{"formula": "SnWMoSe6", "sg": "Cm", "xc": "rVV10", "unit cell volume (Z = 2) [Å³]": 425.7}
{"formula": "Sc2AuGa3", "sg": "P3m1", "xc": "r2SCAN", "volume of the conventional unit cell [Å³]": 109.8, "number of atoms in the cell": 6}
{"formula": "LiHfIrGe", "sg": "F-43m", "xc": "MS2", "cell volume V [Å³]": 236.6, "number of formula units Z": 4, "volume per atom [Å³]": 14.79}
{"formula": "CsLiHg2Br6", "sg": "P1", "xc": "r2SCAN+rVV10", "cell volume [Å³]": 323.5, "number of formula units Z": 1}
{"formula": "Nb6CN5", "sg": "Amm2", "xc": "r2SCAN+SOC", "unit cell volume [Å³]": 277.9, "number of formula units Z": 2, "volume per atom [Å³]": 11.58}
{"formula": "rock-salt LiCl", "xc": "r2SCAN+D3(BJ)", "cell volume V [Å³]": 130.2, "number of formula units Z": 4}
{"formula": "Ta5W4Cu", "sg": "P4/mmm", "xc": "EAM (force field)", "cell volume V [Å³]": 164.5, "number of atoms in the cell": 10, "volume per atom [Å³]": 16.45}
{"formula": "BaHgIn", "sg": "Imm2", "xc": "r2SCAN", "unit cell volume [Å³]": 385.1, "number of atoms in the cell": 12}
{"formula": "Ni4Co2AuIn3", "sg": "Pm", "xc": "HSE06", "remark": "doubtful", "conventional cell volume [Å³]": 162.0, "number of formula units Z": 1}
{"formula": "Ba2SrWSe6", "sg": "C2/m", "xc": "r2SCAN", "volume of the unit cell [Å³]": 609.2, "number of atoms in the cell": 20}
{"formula": "Co3Si", "sg": "Cmcm", "xc": "r2SCAN", "unit cell volume [Å³]": 167.8, "number of formula units Z": 4}
{"formula": "NiPd14Ag", "sg": "Amm2", "xc": "r2SCAN", "unit cell volume [Å³]": 477.4, "number of formula units Z": 2}
{"formula": "laitakarite (Bi4Se3)", "sg": "R-3m", "xc": "r2SCAN+D4", "volume of the unit cell (hexagonal axes) [Å³]": 649.9, "number of formula units Z": 3}
{"formula": "ordered Cs0.5Rb0.5O", "sg": "Imm2", "xc": "SevenNet-0 (machine-learned potential)", "cell volume V [Å³]": 207.2, "number of atoms in the cell": 8}
{"formula": "Ru2RhNiAl4", "sg": "P4mm", "xc": "r2SCAN+rVV10", "volume of the unit cell [Å³]": 102.6, "number of formula units Z": 1}
{"formula": "R8 Si", "sg": "R-3", "xc": "SCC-DFTB (tight binding)", "unit cell volume (hexagonal axes, 24 atoms) [Å³]": 435.9}
{"formula": "ZrCu2As2", "sg": "P-3m1", "xc": "r2SCAN", "unit-cell volume [Å³]": 85.60, "number of atoms in the cell": 5, "volume per atom [Å³]": 17.12}
{"formula": "LiSbO2", "sg": "P3m1", "xc": "r2SCAN+rVV10", "remark": "doubtful: it relaxed to a cell whose proportions differ from the given one's by over 8%", "unit cell volume [Å³]": 63.38, "number of formula units Z": 1}
{"formula": "TiTa2NbO8", "sg": "Cmm2", "xc": "PBE", "volume of the conventional unit cell [Å³]": 280.8, "number of atoms in the cell": 24}
{"formula": "4H-Ge", "xc": "WC", "volume of the conventional unit cell [Å³]": 182.7, "number of atoms in the cell": 8, "volume per atom [Å³]": 22.83}
{"formula": "alpha-CdSO4", "sg": "Pmn21", "xc": "PBE+D3", "volume of the conventional unit cell (Z = 2) [Å³]": 149.9}
{"formula": "HfVO4", "sg": "I4_1md", "xc": "HSE06", "cell volume V (Z = 4) [Å³]": 267.8}
{"formula": "antipovite (Cu5O2(PO4)2)", "xc": "r2SCAN+U", "unit cell volume (17 atoms) [Å³]": 193.5}
{"formula": "Heusler MnPd2In", "xc": "r2SCAN", "unit cell volume [Å³]": 259.1, "number of atoms in the cell": 16}
{"formula": "Sr3NbV2O9", "sg": "P2", "xc": "r2SCAN+U", "volume of the conventional unit cell [Å³]": 363.3, "number of atoms in the cell": 30}
{"formula": "Hf6TiMoC6N2", "sg": "Imm2", "xc": "MS-PBEl", "cell volume V (Z = 2) [Å³]": 373.2}
{"formula": "CdMgAl4O8", "sg": "F-43m", "xc": "SevenNet-l3i5 (machine-learned potential)", "unit cell volume [Å³]": 580.0, "number of formula units Z": 4}
{"formula": "BaSn2Te3", "sg": "P-1", "xc": "PET-OMAD-S (machine-learned potential)", "cell volume V (12 atoms) [Å³]": 422.0}
{"formula": "InScO3", "sg": "R3c", "xc": "r2SCAN", "cell volume V (hexagonal axes) [Å³]": 366.8, "number of atoms in the cell": 30}
{"formula": "layered hexagonal AlN", "sg": "P63/mmc", "xc": "CHGNet 0.3.0 (machine-learned potential)", "volume of the conventional unit cell (Z = 2) [Å³]": 39.48}
{"formula": "Cr2Ir", "sg": "Fd-3m", "xc": "LDA", "cell volume V (Z = 8) [Å³]": 282.7, "volume per atom [Å³]": 11.78}
{"formula": "ZnHfN2", "sg": "I4_1/amd", "xc": "r2SCAN", "volume of the unit cell (Z = 4) [Å³]": 180.5}